DFT results

| compound | symmetry | theory | remark | result |
|---|---|---|---|---|
| L12 Pt3Fe | Pm-3m | AM05 | other calculations of this phase find no net moment | net moment per formula unit 4.35 μB |
| rhombohedral GaSi3Se | R3m | HSE06+D3 | - | total spin moment per formula unit 0.00 μB |
| AgCrTe2 | Cm | LDA | not the ground state | magnetic moment 0.00 μB/formula unit |
| LaSc15W16N48 | R3 | r²SCANh | - | net magnetic moment 0.00 μB/formula unit |
| CoMn7 | Fm-3m | PBEsol+SOC | doubtful | total magnetic moment 0.00 μB per formula unit |
| quaternary Heusler MnCoNiSn | - | r2SCAN | - | total spin moment per formula unit 5.97 μB |
| cubic Ba3Rh4Pb4 | I-43m | r2SCAN | - | total magnetic moment 0.00 μB/formula unit |
| Sr2W2N5 | C2/m | HSE06 | - | total spin moment per formula unit 0.00 μB |
| tetragonal Y2MgPt2 | P4/mbm | PBE | - | magnetic moment 0.00 μB per formula unit |
| rhombohedral gadolinium orthogallate | R3c | PBE | another spin order may be lower | total moment μ_tot 7.0 μB per formula unit |
| orthorhombic KAlOS | Cmce | r2SCAN | - | total spin moment 0.00 μB per formula unit |
| tetragonal Hf4Fe3Co | P4/mmm | PBEsol | another spin order may be lower | total magnetic moment 0.70 μB per formula unit |
| orthorhombic PtPdFe2 | Pmmm | PBE | another spin order may be lower | net moment m per formula unit 6.61 μB |
| tetragonal V3W13SnAs | I4mm | r2SCAN | the magnetic order is undecided | magnetic moment per formula unit 1.43 μB |
| L21 Mn2CrAl | Fm-3m | PBE | - | net moment m per formula unit 1.05 μB |
| rhombohedral PtBrCl | R-3m | r²SCAN+rVV10 | - | magnetic moment per formula unit 0.00 μB |